First-principles data

With r²SCAN, Reuss's bound at 300 K, we obtain for CoNiSi4 (space group #166) a r2SCAN-calculated K_Reuss at 300 K of 180.2 GPa.
With r²SCAN, Reuss's bound at 300 K, we obtain for Gd3GaO6 (space group #36) a r2SCAN-calculated K_Reuss at 300 K of 138.3 GPa.